## MnN₄H₁₀S₂O₈ (P1̄)
HSE06 hybrid DFT results
calculated smallest direct gap: 5.88 eV

## strontium cerium hafnium nitride Sr₃Ce₂HfN₆ (C2/m)
r2SCAN meta-GGA results
calculated smallest direct gap: 1.29 eV
calculated band gap with SOC: 1.24 eV